Compound & Space group & Case & Theory & Remark & Result \\
\hline
monoclinic Ni7Ga2O10 & #11 & - & r2SCAN+U & - & largest site-resolved magnetic moment 1.69 μ_B; magnetic polarization J 0.06 T; energy advantage of parallel spin alignment over the best alternative arrangement -86 meV per magnetic atom \\
a-Te-Si (30 at.% Si, balance Te) & - & - & r2SCAN+rVV10 & a learned potential made the glass & mass per unit volume 4.460 g/cm³; Young's modulus 16.438 GPa; average CN 2.643; average distance between bonded atoms 2.562 Å; ΔE_form 0.021 eV per atom \\
Hf3ZrSb2As2 & P3m1 & neutral Sb-on-As antisite (next to 6 Hf), 32-atom cell, from the pure elements & DFT-PBEsol & - & formation energy 1.6 eV \\
triclinic C30H28N4 & #2 & - & DFT-HSE06 & - & calculated smallest direct gap 4.05 eV; calculated SOC-corrected band gap 3.95 eV \\
BaMn2O3 & Immm & - & r2SCAN+U and HSE06 & - & electronic part of the relative permittivity (εel) 4.27; ionic contribution to the dielectric constant 14.3; index of refraction 2.07; birefringence 0.017; reflectance R (hν < Eg) 0.121; high-frequency polarizability α∞ 10.6 Å³ per formula unit \\
monoclinic MoO3 & #8 & gap: G0W0 & the Bethe-Salpeter equation (on r2SCAN's bands) & - & BSE binding energy of the lowest singlet exciton 0.886 eV; first bright exciton energy above S1 0.000 meV; energy of the first non-dark singlet exciton relative to the lowest singlet 0.000 meV; total oscillator strength density of the lowest-lying bright exciton 1.35 per nm³; oscillator strength of the first bright exciton along its strongest polarization direction 4.0 per nm³; exciton singlet–triplet splitting 323.1 meV \\
Y3NiRh2 & P-3m1 & (11-21) surface, no spin & DFT-r2SCAN & - & surface energy γ 1.4 J/m^2 \\
monoclinic CaY2Se4 & #10 & - & r2SCAN+rVV10 & - & E_f -2.2 eV per atom \\
alphaII-VO(PO4) & - & - & r2SCAN with spin–orbit coupling & - & intrinsic thermopower at 900 K 528 μV K⁻¹ \\
orthorhombic BaCuScSe3 & #63 & holes & HSE06 with spin–orbit coupling & - & thermoelectric power at 900 K and a carrier density of 1e+18 cm⁻³ 609 μV K⁻¹; thermoelectric power at 900 K and a carrier density of 1e+19 cm⁻³ 413 μV K⁻¹; thermoelectric power at 900 K and a carrier density of 1e+20 cm⁻³ 232 μV K⁻¹; thermoelectric power at 900 K and a carrier density of 1e+21 cm⁻³ 91 μV K⁻¹ \\
monoclinic KFeHfS3 & #11 & - & DFT-r2SCAN & - & valence-band separation Ev1 − Ev2 within the VBM spin channel 0.06 eV \\
CsTl2AgTe2 & Pmc21 & - & r2SCAN+rVV10 & - & E_f -0.5 eV per atom \\